Crystal  Space group  System  Theory  V/N [Å³ per atom]
rhombohedral Al4TeSeS2  R3m, No. 160  at 4 GPa  rev-vdW-DF2  23